Compound  Space group  Theory  Remark  Magnetic moment per formula unit [μB]
hexagonal barium chromium ruthenium oxide (Ba2CrRuO6)  P63mc  r²SCAN  -  6.0
monoclinic lithium metaarsenite  C2/c  r²SCAN  -  0.00
NiFe  P-6m2  r²SCAN  -  3.36
trigonal Hf4Cs8AsF21  P3m1  r²SCAN  -  0.00
orthorhombic calcium ferrate(IV)  -  r2SCAN+U  -  4.0
orthorhombic barium iron ruthenium oxide (Ba4FeRuO8)  Cmmm  r2SCAN+U  -  0.00
monoclinic Ge9As2Te9  Cm  r2SCAN+rVV10  -  0.00
triclinic SiH5F3  P1  r2SCAN+D3  -  0.00
rhombohedral yttrium platinum selenide (Y2PtSe)  R-3m  optB86b-vdW  -  0.00
rhombohedral CaSc2Ni7Be2 intermetallic  R-3m  r²SCAN  -  0.00
trigonal nickel osmium telluride (Ni2OsTe6)  P-31m  LDA  -  0.00
Zr2FeAl3  P63/mmc  r²SCAN  -  0.00
trigonal AgCo4Ni3 intermetallic  P3m1  HSEsol  doubtful: the run may have ended in a false, metastable or unconverged electronic or spin state; another spin order may be lower  10.58
tetragonal copper mercury tin telluride (Cu2HgSnTe4)  I-42m  HSE06+D3  -  0.00
hexagonal hafnium selenide (HfSe)  P63/mmc  r2SCAN+rVV10  -  0.00
cubic Cs2LiScAu6 intermetallic  Fm-3m  r2SCAN+rVV10  -  0.00
orthorhombic iron oxide (FeO3)  I222  r2SCAN+U  -  0.00
TlSr2OsMo2O12  C2/c  r²SCAN  the magnetic order is undecided  1.00
hexagonal ErSc intermetallic  P-6m2  PBEsol  another spin order may be lower  1.88
trigonal chromium manganese arsenide (CrMnAs2)  P-3m1  r²SCAN  -  6.40
rhombohedral PbCa6SBr6Cl6  R-3  r²SCAN  -  0.00
monoclinic manganese niobium oxide (Mn2Nb2O7)  C2/m  r2SCAN+U  -  0.00
Sr2CuO2Cl  R-3m  r²SCAN  -  0.00
monoclinic lanthanum palladium germanide (La28Pd11Ge)  Cm  r²SCAN  -  0.30